Computed values

At the r2SCAN+U level, Mo2Y5O12 (No. 31) (600 K) shows a lattice thermal conductivity (κl) along [100] of 2.7 W/mK, a b-direction phonon thermal conductivity kph of 2.5 W/mK and a phonon thermal conductivity parallel to c of 2.2 W/mK.